Computed values

1. amorphous Ge38As31Te31: r2SCAN+rVV10 (remark: a learned potential made the glass) mass density ρm 5.26 g/cm³
2. Ta3Nb4W (P4/mmm): r²SCAN calculated energy band gap 0.0 eV
3. TlCuZrSe2S (Cmcm): r²SCAN m*h,a 0.26 m₀, effective hole mass along the crystallographic c axis 0.93 m₀
4. Co2Sn5 (C2/c): r²SCAN bulk resistivity times mean free path along the axis where the product is largest 24.5 ×10⁻¹⁶ Ω m²